{"formula": "CsAuICl", "sg": "Cm", "xc": "WC", "cell volume (8 atoms) [Å³]": 445.2, "volume per atom [Å³]": 55.65}
{"formula": "B11 ZrAg", "sg": "P4/nmm", "xc": "DFT (LDA)", "volume of the unit cell (Z = 2) [Å³]": 75.37}
{"formula": "ZrCuSi", "sg": "Pnma", "xc": "DFT (r2SCAN)", "volume of the unit cell (Z = 4) [Å³]": 185.1, "volume per atom [Å³]": 15.43}
{"formula": "Y2GaN3", "sg": "P3m1", "xc": "DFT-PBEsol", "unit cell volume (Z = 2) [Å³]": 187.8}
{"formula": "ZnS", "sg": "P3m1", "xc": "DFT (LDA)", "unit cell volume (16 atoms) [Å³]": 298.9}
{"formula": "LiScMn2O4", "sg": "Pmmm", "xc": "DFT-PBE", "unit-cell volume (8 atoms) [Å³]": 84.13}
{"formula": "Na2PtZn", "sg": "P4/mmm", "xc": "DFT-PBEsol", "cell volume V [Å³]": 76.37, "number of atoms in the cell": 4}
{"formula": "BaC2", "sg": "C2/m", "xc": "PET-OMat-S+D3(BJ) (machine-learned potential)", "volume of the unit cell [Å³]": 277.9, "number of formula units Z": 4, "volume per atom [Å³]": 23.16}
{"formula": "PbSnS2", "sg": "P21/m", "xc": "r2SCAN+rVV10", "unit cell volume [Å³]": 405.0, "number of formula units Z": 4}
{"formula": "GdB4", "sg": "P4/mbm", "xc": "DFT (r2SCAN)", "unit cell volume (20 atoms) [Å³]": 206.0}
{"formula": "Ra2U2O7", "sg": "Imma", "xc": "r2SCAN+U", "unit cell volume (44 atoms) [Å³]": 792.4, "volume per atom [Å³]": 18.01}
{"formula": "cubic Ba2BiTaO6", "xc": "SevenNet-l3i5 (machine-learned potential)", "cell volume V (Z = 4) [Å³]": 656.1}